First-principles data

Crystal, Space group, Functional, n(0), Electronic dielectric constant, Optical constant n at 589 nm, Optical birefringence (λ → ∞), Birefringence at 589 nm, Optical absorption edge at 1 μm⁻¹ (direct transitions only) [eV]
rubidium mercury palladium bromide (Rb2HgPdBr6), "I4/mmm, tetragonal", r2SCAN+rVV10 shifted to the HSE06 gap, 2.47, 6.12, 2.86, 0.441, 1.380, 1.74